Computed values

## Cu9Li5S9 in R3m, rhombohedral
PBEsol results
E_f: -0.54 eV atom⁻¹

## CrF6K2Li in Fm-3m, cubic
r2SCAN+rVV10 results
E_f: -3.24 eV atom⁻¹

## In2La in Imma, orthorhombic
PBEsol results
E_f: -0.56 eV atom⁻¹

## L10 GaTi in P4/mmm, tetragonal
r2SCAN results
E_f: -0.53 eV atom⁻¹

## Pb2Fe4O8·H2O in P1
r2SCAN+rVV10 results
E_f: -1.43 eV atom⁻¹

## IrSn2 in Fm-3m, cubic
PBE results
E_f: -0.12 eV atom⁻¹

## CKNO in R-3c, rhombohedral
r2SCAN results
E_f: -1.14 eV atom⁻¹

## Br4H4NP in P-1, triclinic
r2SCAN+D4 results
E_f: -0.48 eV atom⁻¹

## AuBiPb in I4mm, tetragonal
r2SCAN results
E_f: 0.03 eV atom⁻¹

## CsF6LuRb2 in P21/c, monoclinic
r2SCAN results
E_f: -3.54 eV atom⁻¹

## Cr3MgNa4O12 in Cc, monoclinic
r2SCAN results
E_f: -2.13 eV atom⁻¹

## Sr5Mn5O13 in P4/m
r2SCAN+U results
E_f: -2.59 eV atom⁻¹

## AsCaLa in P4/nmm, tetragonal
r2SCAN+rVV10 results
E_f: -1.11 eV atom⁻¹

## AcIr2B2 in I4/mmm
r2SCAN results
E_f: -0.71 eV atom⁻¹

## Pt3Rb2Se4 in Fmmm, orthorhombic
HSEsol results
E_f: -0.84 eV atom⁻¹

## K2Pb2Ge2O7 in P-3
HSE06+D3 results
E_f: -1.68 eV atom⁻¹